Computed values

Fe(OH)Cl₂·H₂O in P1, No. 1 by DFT (r2SCAN) → volume of the conventional unit cell 110.6 Å³, number of atoms in the cell 8
Ba₂SI₂ in C2/m, No. 12 by HSE06+D3 → volume of the conventional unit cell 432.1 Å³, number of atoms in the cell 10
Ta2Se5 in Cmmm by DFT-PBE → volume of the conventional unit cell (14 atoms) 401.9 Å³
ordered Mg₀.₇₅Cd₀.₂₅ in Pm3̄m, No. 221 by DFT-PBEsol → volume of the conventional unit cell (4 atoms) 85.23 Å³, volume per atom 21.31 Å³
Mg₆SnO₈ in Fm3̄m, No. 225 by vdW-DF-cx → volume of the conventional unit cell 646.2 Å³, number of atoms in the cell 60
K₃HoY₂Se₆ in C2/m, No. 12 by r2SCAN+rVV10 → volume of the conventional unit cell 681.6 Å³, number of formula units Z 2, volume per atom 28.40 Å³
SnGe₆C in Cm, No. 8 by HISS → volume of the conventional unit cell 327.7 Å³, number of atoms in the cell 16
Ag3SbS4 in Pmn21 by r2SCANh → volume of the conventional unit cell 388.0 Å³, number of formula units Z 2
Ti6GaPb in P-6m2 by DFT-PBE → volume of the conventional unit cell 140.4 Å³, number of formula units Z 1, volume per atom 17.55 Å³
InB₂As₂Sb in Imm2, No. 44 by PET-OMAD-S (machine-learned potential) → volume of the conventional unit cell (12 atoms) 224.0 Å³
MgGeO₂ in C2/m, No. 12 by DFT-PBE → volume of the conventional unit cell 271.1 Å³, number of atoms in the cell 16
K₂CO₃ in P6₃/mmc, No. 194 by DFT-PBE → volume of the conventional unit cell 206.8 Å³, number of formula units Z 2
LuMoGe in Pnma, No. 62 by DFT (r2SCAN) → volume of the conventional unit cell (Z = 8) 448.1 Å³, volume per atom 18.67 Å³
CdIn₂S₄ in Ama2, No. 40 by PET-MAD-S 1.6 (machine-learned potential) → volume of the conventional unit cell (28 atoms) 735.5 Å³
ScIn₃GaN₅ in R3m, No. 160 by DFT (r2SCAN) → volume of the conventional unit cell (hexagonal axes) 435.3 Å³, number of formula units Z 3
LiBeN in P6₃mc, No. 186 by r2SCAN+rVV10 → volume of the conventional unit cell 49.02 Å³, number of formula units Z 2
RbGdS₂ in P6₃/mmc, No. 194 by DFT-PBEsol → volume of the conventional unit cell (Z = 2) 215.8 Å³
Mg4ZnGa in P4/mmm by DFT (r2SCAN) → volume of the conventional unit cell (6 atoms) 116.7 Å³
PbNb2O6 in C2/m by r2SCAN+rVV10 → volume of the conventional unit cell 263.8 Å³, number of atoms in the cell 18
Ag₂ZnPtS₄ in P3m1, No. 156 by r2SCAN+rVV10 → volume of the conventional unit cell (24 atoms) 468.5 Å³
Cd₈Mg₂SeSTe₈ in P1, No. 1 by PET-OMat-S+D3(BJ) (machine-learned potential) → volume of the conventional unit cell (20 atoms) 650.1 Å³
Li3Ti3Ir3SnSi2 in Imm2 by rev-vdW-DF2 → volume of the conventional unit cell (24 atoms) 335.9 Å³
AgIn5 in Cmmm by r2SCAN+D3(BJ) → volume of the conventional unit cell (12 atoms) 284.4 Å³
BaCaTaNbO₆ in F4̄3m, No. 216 by hybrid DFT (HSE06) → volume of the conventional unit cell 526.4 Å³, number of atoms in the cell 40